HSE run on Y2CF2 (space group P63mc) finished: calculated min. direct gap = 1.92 eV